1. magnesium platinum germanide (MgPtGe) (F-43m, no. 216): r2SCAN meta-GGA planar-surface αs 25 %, −Re(ε)/Im(ε) at a wavelength of 633 nm 2.56, reflectivity at 633 nm 83 %, T_vis (daylight, 10 nm thick film) 58 %, absolute reflectance anisotropy between polarizations at 633 nm 0 points
2. Zr3Ti2Sb3Se (P6_3/mcm, no. 193): r2SCAN meta-GGA max. atomic moment 0.55 μ_B, volume magnetization μ0M 0.00 T, absolute DOS spin polarization at EF 0.0 %, lowest energy among non-FM spin configurations, referenced to FM -6.9 meV per magnetic atom
3. cobalt hydride (Co6H) (C2/m, no. 12): r2SCAN meta-GGA ρ 8.72 g/cm³, cohesive energy per atom 4.33 eV atom⁻¹, DOS at EF 0.60 per eV per atom
4. Si3P4 (P6_3/m, no. 176), pressure: 1 GPa: DFT (PBE) relative change in volume ΔV/V0 -1.277 %